Calculated properties

compound; space group; method; cell volume (hexagonal axes, Z = 3) [Å³]
Sr2AsF; R-3m; r²SCAN; 309.5